YNb2O5N (P1) by HSE06 → computed bandgap 3.64 eV
AgAuTe2 (silver gold telluride) (P3m1) by GGA-PBEsol → mean ρ0 × λ over crystal directions 14.20 10⁻¹⁶ Ω m², in-plane ρλ product 13.04 10⁻¹⁶ Ω m², ρλ along the c-axis 17.28 10⁻¹⁶ Ω m², VRH Poisson's ratio 0.459
TlYGeSe3 (P2_1/m) by r2SCAN+rVV10 → average Bader volume per Tl atom 30.4 Å³, average Bader volume per Y atom 15.0 Å³, average Bader volume per Ge atom 19.0 Å³, average Bader volume per Se atom 34.6 Å³
Pt2Co4AlGa5 (I4/mmm) by HSE06 → E_f -0.32 eV per atom
KPrO2 (potassium praseodymium oxide) (R-3m), mobile electrons by r2SCAN + spin-orbit coupling → 900 K Seebeck coefficient when doped to 1e+18 carriers per cubic centimeter -696 uV/K, 900 K Seebeck coefficient when doped to 1e+19 carriers per cubic centimeter -498 uV/K, 900 K Seebeck coefficient when doped to 1e+20 carriers per cubic centimeter -302 uV/K, 900 K Seebeck coefficient when doped to 1e+21 carriers per cubic centimeter -128 uV/K
Ca3Ag2Al7 intermetallic (R-3m) by r²SCAN → free-carrier plasma frequency 4.8 eV, Fermi-surface rms of the electron group velocity 0.69 ×10⁶ m/s, logarithmic average phonon frequency ω_log 21 meV, Allen–Dynes root-mean-square phonon frequency ω2 25 meV, λ⟨(ħω)²⟩ 210 meV², phonon energy ħω where cumulative λ(ω) reaches λ/2 24 meV
Tl3Mn2CrF9 (thallium manganese chromium fluoride) (C2/m) by r2SCAN+U shifted to the HSE06 gap → RI (long-wavelength limit) 1.78, ε∞ 3.17, 589 nm refractive index 1.82, optical anisotropy Δn in the long-wavelength limit 0.010, Δn(589 nm) 0.008, direct absorption edge (α = 1 μm⁻¹) 3.25 eV
In4AuSb5 (indium gold antimonide) (Imm2) by r²SCAN → E_f -0.12 eV per atom
BiCuO2 (bismuth copper oxide) (P2_1/m), T = 600 K by r2SCAN+rVV10 → a-axis lattice thermal conductivity of a single 100 nm grain 2.1 W/(m·K), b-axis κph within one 100 nm crystallite 2.7 W/(m·K), intragranular κ_lat along the c axis (grain size 100 nm) 1.6 W/(m·K)
LaIrAuGa2 intermetallic (P4/nmm) by r²SCAN → ε″ (interband, 3 eV) 8.2, ε″ (interband, 5 eV) 7.4
NiGeP3 (Cc) by r²SCAN → volume per atom 16.0 A^3/atom
La4Pd2Cu5 (P2/m) by r²SCAN → PDOS(EF) of lanthanum 5d orbitals per eV per atom of La 1.02, PDOS(EF) of lanthanum 4f orbitals per eV per atom of La 0.099, PDOS(EF) of palladium 4d orbitals per eV per atom of Pd 0.13, PDOS(EF) of copper 3d orbitals per eV per atom of Cu 0.075
CsIF6 (R-3) by G0W0+BSE → binding energy Eb of the lowest-energy direct exciton 2.285 eV, energy of the first bright exciton 5.126 eV, refractive index at 589 nm including excitonic effects 1.589
wurtzite ZnS (P63mc), S 2p core level, reference: 2H-TaS2, in space group 194 by r²SCAN → binding energy with respect to the top of the valence band 161.04 eV, XPS chemical shift 0.23 eV, initial-state CLS -0.58 eV, screening correction to the initial-state core-level shift 0.81 eV
La2Rh2Zn3 intermetallic (C2/m) by r²SCAN → 5d orbital population per La atom (occupied states) 2.5, DOS-weighted average of E − EF over occupied La 5d states -2.42 eV, 4f orbital population per La atom (occupied states) 0.2, DOS-weighted average of E − EF over occupied La 4f states -1.77 eV, 4d orbital population per Rh atom (occupied states) 8.5, DOS-weighted average of E − EF over occupied Rh 4d states -2.39 eV
Pt2CuIn intermetallic (I4/mmm) by r²SCAN → volume per atom 15.4 A^3/atom
YAgTe2 (yttrium silver telluride) (P-42_1m) by r2SCANh → magnetization M 0.00 Bohr magnetons per atom
amorphous Al–Si–Y–O (21.7 at.% Al, 9.5 at.% Si, 6.9 at.% Y and 61.9 at.% O) by HSE06 (remark: a learned potential made the glass) → computed Eg including tail states 5.299 eV
Ca4ScSe5 (calcium scandium selenide) (I4/mmm) by r2SCAN+rVV10 (remark: metallic, and in good metals electrons carry most of the heat) → B/G ratio 1.46, longitudinal speed of sound 5.26 km s⁻¹, shear wave velocity 3.15 km s⁻¹, average acoustic velocity 3.49 km s⁻¹, Debye temperature (ΘD) 358 K, minimum phonon thermal conductivity 0.76 W/(m·K)
Ti6PtIn intermetallic (Pm-3) by MACE-MPA-0 (machine-learned potential) → E_f -0.38 eV per atom
Cs2AgBiCl6 double perovskite (Fm-3m), -2.4% biaxial strain in the (001) plane by GGA-PBEsol → lowest zone-centre optic mode frequency (negative when imaginary) -40.98 1/cm, direction-averaged optical dielectric constant 4.574, static refractive index n(0) averaged over directions 2.139, linear birefringence (e-ray index minus o-ray index) -0.082
Ca6N3HI2 (P-3m1) by r2SCAN + spin-orbit coupling → Eg (r2SCAN+SOC) 2.41 eV
6H-SiC(000-1) contacted by tantalum trialuminide by r2SCAN with HSE06 band edges (remark: this method failed its lab check) → n-SBH 1.93 eV, p-SBH 0.98 eV
Ti6CuAl5 (Cmmm) by r²SCAN → average Bader volume per Ti atom 12.7 Å³, average Bader volume per Cu atom 19.5 Å³, average Bader volume per Al atom 19.1 Å³